First-principles data

PBE+U gives Eu3Co6Ga2 [Im-3m] (remark: another spin order may be lower) a net moment of 14.75 μB per formula unit.